DFT results

[r²SCAN] Co3Al2 [#123]: unit cell volume = 113.2 Å³, number of atoms in the cell = 10, volume per atom = 11.32 Å³
[MS-PBEl] NbVN2 [#156]: conventional cell volume = 47.60 Å³, number of formula units Z = 1
[r2SCAN+U] Tm2CuO4 [I4/mmm]: volume of the unit cell = 164.1 Å³, number of atoms in the cell = 14
[r2SCAN+rVV10] Na2YO2 [#164]: unit cell volume = 88.10 Å³, number of formula units Z = 1, volume per atom = 17.62 Å³